At the MACE-MPA-0+D3(BJ) (machine-learned potential) level, In6Se5S (Cm) shows a unit cell volume (Z = 2) of 711.5 Å³.
At the LDA level, intermetallic LaAg<sub>5</sub> (P6/mmm) shows a unit cell volume (Z = 1) of 118.3 Å³.
According to HSE06, silver nickel gallium telluride (Ag<sub>2</sub>NiGa<sub>2</sub>Te<sub>5</sub>) (Cm) has a unit cell volume of 593.2 Å³ and a number of atoms in the cell of 20.
According to MACE-MPA-0 (machine-learned potential), intermetallic Mo<sub>3</sub>Ni (Pm-3m) has a unit cell volume (4 atoms) of 57.75 Å³.
According to r²SCAN, gallium aluminum arsenide (GaAl<sub>2</sub>As<sub>3</sub>) (Pmn2<sub>1</sub>) has a unit-cell volume of 274.1 Å³ and a number of atoms in the cell of 12.
At the PBEsol level, Ba2PbSnO6 (P4/mmm) shows a unit cell volume of 149.6 Å³ and a number of atoms in the cell of 10.
According to r²SCAN, intermetallic MnFeAl<sub>2</sub> (P4/mmm) has a unit cell volume of 53.44 Å³ and a number of atoms in the cell of 4.
At the LAK level, intermetallic BaMgAl<sub>3</sub> (I-4m2) shows a volume of the unit cell of 252.5 Å³ and a number of atoms in the cell of 10.